We ran DFT (r2SCAN) on SrBiBS4 (space group C2/m) and found that its mean high-frequency relative permittivity is 6.135 and its long-wavelength index of refraction (isotropic average) is 2.477. When Sr2Ca2SbBiO (space group I4mm) (-1% strain applied along the [001] axis) is calculated with DFT (r2SCAN) (remark: doubtful), the mean high-frequency relative permittivity is 7.804 and the long-wavelength index of refraction (isotropic average) is 2.793. We ran SG4 on CaLa2ZrO6 (space group R3) and found that its mean high-frequency relative permittivity is 4.563, its long-wavelength index of refraction (isotropic average) is 2.136 and its birefringence (n_e − n_o) is -0.065. When Cd2Zn2S3Se (space group Amm2) is calculated with DFT-PBEsol (remark: doubtful), the mean high-frequency relative permittivity is 6.657 and the long-wavelength index of refraction (isotropic average) is 2.580. We ran DFT (r2SCAN) on monoclinic Cu2SiS3 (+3.6% uniaxial deformation along [001], cell otherwise fixed) (remark: doubtful) and found that its mean high-frequency relative permittivity is 8.153 and its long-wavelength index of refraction (isotropic average) is 2.855. When Li2LaScTe4 (space group P2/m) (on the lattice of Li2LaYTe4) is calculated with r2SCAN+D3(BJ) (remark: doubtful), the mean high-frequency relative permittivity is 7.722 and the long-wavelength index of refraction (isotropic average) is 2.779. When CsAgPbF6 (space group P312) is calculated with DFT-PBEsol (remark: doubtful), the mean high-frequency relative permittivity is 2.383 and the long-wavelength index of refraction (isotropic average) is 1.544. We ran DFT-PBEsol on Ba2Sr2Ti2Se7S (space group P1) and found that its mean high-frequency relative permittivity is 6.417 and its long-wavelength index of refraction (isotropic average) is 2.533. We ran DFT (LDA) on CdSiF6 (space group R-3) and found that its mean high-frequency relative permittivity is 2.230, its long-wavelength index of refraction (isotropic average) is 1.493 and its birefringence (n_e − n_o) is 0.011. We ran DFT-PBEsol on NaLuPoTe (space group R-3m) (2:2 superlattice) and found that its mean high-frequency relative permittivity is 8.660 and its long-wavelength index of refraction (isotropic average) is 2.943. We ran DFT (r2SCAN) on AlSiP (space group Cm) and found that its mean high-frequency relative permittivity is 8.935 and its long-wavelength index of refraction (isotropic average) is 2.989. When GaAlBP3 (space group P3m1) is calculated with DFT-PBEsol (remark: doubtful), the mean high-frequency relative permittivity is 9.978, the lattice thermal conductivity at room temperature, averaged over x, y and z is 27.65 W/(m·K), the lattice contribution to the thermal conductivity normal to the c axis at room temperature is 30.32 W/(m·K), the lattice thermal conductivity parallel to c (300 K) is 22.32 W/(m·K), the directionally averaged lattice thermal conductivity at room temperature without isotope scattering is 28.45 W/(m·K) and the long-wavelength index of refraction (isotropic average) is 3.159.